[HSE06 with spin–orbit coupling] rhombohedral Bi2Se3 (R-3m): undoped conductivity over relaxation time (a, 300 K) = 0.084 ×10¹⁸ per Ω m s, undoped conductivity over relaxation time (a, 600 K) = 0.70 ×10¹⁸ per Ω m s, undoped conductivity over relaxation time (a, 900 K) = 2.2 ×10¹⁸ per Ω m s, undoped conductivity over relaxation time (c, 300 K) = 0.026 ×10¹⁸ per Ω m s, undoped conductivity over relaxation time (c, 600 K) = 0.18 ×10¹⁸ per Ω m s, undoped conductivity over relaxation time (c, 900 K) = 0.52 ×10¹⁸ per Ω m s
[r2SCAN meta-GGA] rhombohedral Sb2Te3: formation energy = -0.1 eV per atom; vs observed: formation enthalpy = -56.5 kJ/mol (rhombohedral, 298 K)
[r2SCAN meta-GGA] Zr2Hf3N4 (C2/m): volume = 13 Å³ per atom
[r2SCAN+rVV10 shifted to the HSE06 gap] USI3 (Imma): refractive index at 589 nm (along a) = 3.19, refractive index at 589 nm (along b) = 3.00, refractive index at 589 nm (along c) = 2.32
[r2SCAN with spin–orbit coupling] Pt4Fe3Ta2 (C2/m): spin magnetisation = 0.74 T
[r2SCAN with spin–orbit coupling] C5H4N2O5Pb (P2_1/c): valence spin splitting = 0.00 meV, valence spin splitting coefficient α = 0.00 eV Å, conduction spin splitting = 0.00 meV, conduction spin splitting coefficient α = 0.00 eV Å
[r2SCAN meta-GGA] ZnPt2Ni (Pmmm): nearest neighbours (Ni–Pt) = 2.63 Å, nearest neighbours (Pt–Zn) = 2.66 Å
[r2SCAN meta-GGA] AuPdRh2Sc4 (R-3m): plasma frequency = 5.77 eV, rms Fermi velocity = 6.30 ×10⁵ m/s, resistivity times mean free path = 9.56 ×10⁻¹⁶ Ω m², lowest plasma frequency = 5.75 eV, highest plasma frequency = 5.79 eV, resistivity times mean free path along best axis = 9.51 ×10⁻¹⁶ Ω m²
[r2SCAN meta-GGA] AlPtLa (P-62m): states at the Fermi level per eV per atom of its element (La 5d) = 0.75, states at the Fermi level per eV per atom of its element (La 4f) = 0.12, states at the Fermi level per eV per atom of its element (Pt 5d) = 0.21, states at the Fermi level per eV per atom of its element (Al 3p) = 0.64
[r2SCAN shifted to the HSE06 gap] tetragonal W2GdNaO8 (I-4): onset of direct absorption at 1 per μm = 5.58 eV, theoretical onset above band gap = 0.16 eV, onset of direct absorption at 10 per μm = 5.86 eV, direct absorption at 589 nm = 0.00 per μm, efficiency of an ideal solar cell 0.5 μm thick by direct absorption = 0.0 %
[DD-RSH-CAM] Mo2O11P2 (Pnma), Ta atom occupying a Mo lattice site, 4c (0.25, 0.25, 0.48): transition level above valence band (0/-1) = 3.62 eV, transition level below conduction band (0/-1) = 2.61 eV
[r2SCAN meta-GGA] RuMnAs6 (C2/m): quadrupole coupling size (Ru) = 12.9 MHz, highest NQR line (Ru) = 3.75 MHz